Simulation summary

* tetragonal lanthanum oxychloride [P4/nmm, #129]: r2SCAN root-mean-square displacement of lanthanum along the c axis at 298 K 0.080 Å, rms displacement of La perpendicular to c at 298 K 0.072 Å, root-mean-square displacement of oxygen along the c axis at 298 K 0.094 Å, rms displacement of O perpendicular to c at 298 K 0.079 Å, root-mean-square displacement of chlorine along the c axis at 298 K 0.100 Å, rms displacement of Cl perpendicular to c at 298 K 0.113 Å
* LiMn3(HSeO3)6(SeO3)2 [R-3, #148]: r2SCAN+U root-mean-square displacement of lithium along the c axis at 298 K 0.153 Å, rms displacement of Li perpendicular to c at 298 K 0.138 Å, root-mean-square displacement of manganese along the c axis at 298 K 0.098 Å, rms displacement of Mn perpendicular to c at 298 K 0.089 Å, root-mean-square displacement of hydrogen along the c axis at 298 K 0.175 Å, rms displacement of H perpendicular to c at 298 K 0.159 Å
* LaTiAsO2 [Cmcm, #63]: r2SCAN rms vibrational amplitude of La in the a direction at 298 K 0.063 Å, √⟨u_b²⟩ of La at 298 K 0.063 Å, root-mean-square displacement of lanthanum along the c axis at 298 K 0.070 Å, rms vibrational amplitude of Ti in the a direction at 298 K 0.098 Å, √⟨u_b²⟩ of Ti at 298 K 0.060 Å, root-mean-square displacement of titanium along the c axis at 298 K 0.078 Å
* tetragonal TaNi3: r2SCAN root-mean-square displacement of tantalum along the c axis at 298 K 0.056 Å, rms displacement of Ta perpendicular to c at 298 K 0.054 Å, root-mean-square displacement of nickel along the c axis at 298 K 0.064 Å, rms displacement of Ni perpendicular to c at 298 K 0.063 Å